Computed values

ScMnGe in No. 189, dilute B dopant on a Ge site (BGe)
functional: DFT-r2SCAN
enthalpy of dissolution per solute atom at saturation: 0.57 eV
ΔV on adding the solute: -11.8 Å³ per solute atom

ordered W0.5Mo0.5 in No. 227, Hf as a dilute alloying solute
functional: DFT-r2SCAN
remark: it replaces Mo
enthalpy of dissolution per solute atom at saturation: 0.11 eV
ΔV on adding the solute: 3.8 Å³ per solute atom
vacancy–solute binding energy at the most strongly binding neighbor site: 0.09 eV